Simulation summary

La₂Zn₆Ga₃ (P6̄2m) by r2SCAN → g(EF) 0.48 per eV per atom
Cr₃Co₂Ga₂ (R3m) by r2SCAN → g(EF) 0.39 per eV per atom
VFe₄Ni₃ (Immm) by r2SCAN → g(EF) 0.48 per eV per atom
BaZnIn₃ (I4̄m2) by r2SCAN → g(EF) 0.35 per eV per atom